Calculated properties

Ca5B3O9F [Cm], +6.75% shear strain between [100] and [010] | DFT (r2SCAN) (remark: doubtful) | hole effective mass (harmonic mean over directions): 6.652 m₀
wolframite-type indium tantalate, -1% axial strain in the [100] direction | DFT (PBEsol) | hole effective mass (harmonic mean over directions): 2.019 m₀ | E_strain: 0.558 meV/atom | stress along the uniaxial loading direction (positive for tension): -1.339 GPa
sulfur (S) [Cmme, orthorhombic] | rVV10 (remark: doubtful: it relaxed to a cell whose proportions differ from the given one's by over 8%) | hole effective mass (harmonic mean over directions): 0.473 m₀
Fr4SeS5 [Cm] | DFT (r2SCAN) (remark: doubtful) | hole effective mass (harmonic mean over directions): 3.743 m₀
La2SeSO6Cl2 [Pm, monoclinic] | DFT (PBEsol) (remark: doubtful) | hole effective mass (harmonic mean over directions): 6.991 m₀
cesium hexafluorostannate (Cs2SnF6) [Fm-3m, cubic] | DFT (LDA) | hole effective mass (harmonic mean over directions): 3.098 m₀ | G_VRH: 9.00 GPa | Hill-averaged Young's modulus: 24.63 GPa | elastic stiffness constant C11: 42.77 GPa | elastic stiffness constant C12: 25.34 GPa
Ga5Al3Se7S [P3m1], at 0.5 GPa | rev-vdW-DF2 | hole effective mass (harmonic mean over directions): 0.318 m₀
Be5CdTe6 [P31m, trigonal] | DFT (LDA) | hole effective mass (harmonic mean over directions): 0.322 m₀
Cd2Mg2STe2Se [Amm2, orthorhombic] | DFT (PBEsol) | hole effective mass (harmonic mean over directions): 0.303 m₀ | G_VRH: 14.08 GPa | Hill-averaged Young's modulus: 38.24 GPa | largest normal-mode wavenumber at the simulation cell's Brillouin-zone center: 302.0 cm⁻¹ | Cd2Mg2SSe3–Cd2Mg2STe3 mixing energy (Amm2 endmembers as reference): 3.651 meV/atom | Poisson's ratio from the Hill-averaged bulk and shear moduli: 0.358
Cs2Rb2HgSb2 [R-3m], +2% biaxial strain in the (0001) plane | DFT (r2SCAN) | hole effective mass (harmonic mean over directions): 1.319 m₀ | E_strain: 2.650 meV/atom | average in-plane stress (σ_xx + σ_yy)/2 (tensile > 0): 0.407 GPa
dicalcium silicate (Ca2SiO4) [Fddd, orthorhombic] | MS0 (remark: doubtful) | hole effective mass (harmonic mean over directions): 1.762 m₀
BAl3P3Sb [Amm2, orthorhombic] | SOGGA | hole effective mass (harmonic mean over directions): 0.287 m₀ | G_VRH: 48.77 GPa | Hill-averaged Young's modulus: 123.6 GPa | Poisson's ratio from the Hill-averaged bulk and shear moduli: 0.268 | estimated Vickers hardness (empirical correlation): 7.364 GPa
SrCa5S2Se4 [C2/m] | rev-vdW-DF2 | hole effective mass (harmonic mean over directions): 0.458 m₀
ScGaB2O6 [R-3, rhombohedral] | DFT (PBEsol) | hole effective mass (harmonic mean over directions): 2.039 m₀
Zn6SSe2Te3 [Pm, monoclinic] | r2SCAN+D4 | hole effective mass (harmonic mean over directions): 0.273 m₀
In3Ga2As5 [Imm2] | hybrid DFT (HSE06) | hole effective mass (harmonic mean over directions): 0.088 m₀
C6H5NO3 [P21/m, monoclinic] | DFT (LDA) | hole effective mass (harmonic mean over directions): 3.051 m₀
Y3TaS7 [Cmcm, orthorhombic] | DFT (PBEsol) (remark: doubtful) | hole effective mass (harmonic mean over directions): 0.571 m₀
C6H6N4O2 [P-1, triclinic] | HISS (remark: doubtful) | hole effective mass (harmonic mean over directions): 5.265 m₀
LiRb2TeF [P4/mmm, tetragonal] | DFT (LDA) | hole effective mass (harmonic mean over directions): 0.436 m₀
K2BaMnV2O8 [P-3m1, trigonal] | EV93 (remark: doubtful) | hole effective mass (harmonic mean over directions): 8.403 m₀
hexagonal perovskite barium nickelate | TPSS | hole effective mass (harmonic mean over directions): 2.136 m₀
Mg2TaN3 [C2/c], -1.5% uniaxial strain along [010] | mBEEF | hole effective mass (harmonic mean over directions): 0.605 m₀ | E_strain: 1.184 meV/atom | stress along the uniaxial loading direction (positive for tension): -1.815 GPa
PbAg2GeO4 [I222], at 12 GPa | vdW-DF-C09 | hole effective mass (harmonic mean over directions): 0.784 m₀
ZrTiPd2Si2 [R3m, rhombohedral], +2.4% equibiaxial strain in (11-20) | DFT (LDA) | hole effective mass (harmonic mean over directions): 0.753 m₀
Cs2Ag2HfSe4 [C222, orthorhombic] | DFT (r2SCAN) | hole effective mass (harmonic mean over directions): 0.805 m₀ | G_VRH: 12.78 GPa | Hill-averaged Young's modulus: 32.29 GPa | Poisson's ratio from the Hill-averaged bulk and shear moduli: 0.263 | v_L (polycrystal): 2.667 km s⁻¹
K2SeCl4I2 [I4/mmm, tetragonal] | DFT (LDA) | hole effective mass (harmonic mean over directions): 0.814 m₀
ScGaSe2O6F2 [Pm, monoclinic] | r2SCAN+D3(BJ)-ATM (remark: doubtful) | hole effective mass (harmonic mean over directions): 2.237 m₀
Zn2HfSnO6 [R3, rhombohedral], (2,2) superlattice | DFT (PBEsol) (remark: doubtful: two programs disagree under PBEsol) | hole effective mass (harmonic mean over directions): 2.589 m₀
RbK3Sn2I12 [P1] | DFT (PBEsol) (remark: doubtful) | hole effective mass (harmonic mean over directions): 1.666 m₀
Li2TiTeO6 [R3, rhombohedral] | rMS-RPBEl | hole effective mass (harmonic mean over directions): 3.231 m₀
CuAgHgSiTe4 [I-4] | TASK | hole effective mass (harmonic mean over directions): 0.163 m₀